CaMg$_{2}$AsN (C2/m) by DFT-PBE -> cell volume V 433.7 Å³, number of atoms in the cell 20
Nb2MoNi (Fm-3m) by SOGGA11 -> volume of the unit cell 252.6 Å³, number of atoms in the cell 16
MgGe$_{2}$Se$_{5}$ (Cc) by r2SCAN+rVV10 -> unit cell volume 885.8 Å³, number of formula units Z 4
C$_{7}$H$_{13}$NO$_{4}$ (Pc) by r2SCAN+rVV10 -> conventional cell volume (Z = 2) 391.5 Å³
RbCO (I4/mmm) by DFT-r2SCAN -> cell volume (12 atoms) 222.0 Å³
Ta$_{2}$CrMn (P4/mmm) by DFT-HSE06 -> unit cell volume (4 atoms) 57.26 Å³, volume per atom 14.32 Å³
Hf$_{3}$Ti$_{3}$C$_{4}$ (P3m1) by DFT-PBEsol -> unit cell volume 135.7 Å³, number of formula units Z 1, volume per atom 13.57 Å³
NbCu3 (P4/nmm) by DFT-PBEsol -> volume of the unit cell (Z = 2) 103.7 Å³
V$_{2}$PtS$_{4}$Se$_{2}$ (C2/m) by r2SCAN+D3(BJ) -> volume of the conventional unit cell 338.5 Å³, number of formula units Z 2
Mg7Sn (Fm-3m) by DFT (LDA) -> conventional cell volume 698.4 Å³, number of formula units Z 4
ferroelectric LiTaO$_{3}$ by DFT-HSE06 -> volume of the unit cell (hexagonal axes) 315.3 Å³, number of atoms in the cell 30
ErPt$_{2}$ Laves phase by AM05 -> conventional cell volume (24 atoms) 429.1 Å³, volume per atom 17.88 Å³
Li7CuGa8S16 (P-4) by r2SCAN+rVV10 -> conventional cell volume 622.7 Å³, number of formula units Z 1
SrY$_{2}$F$_{8}$ (C2) by DFT-r2SCAN -> unit cell volume 284.3 Å³, number of atoms in the cell 22
Ca$_{14}$Zn$_{4}$Al$_{12}$O$_{35}$ (F23) by DFT-r2SCAN -> volume of the unit cell 3279 Å³, number of formula units Z 4
TiIrAg$_{2}$ (P4/mmm) by SCAN -> cell volume V 62.42 Å³, number of atoms in the cell 4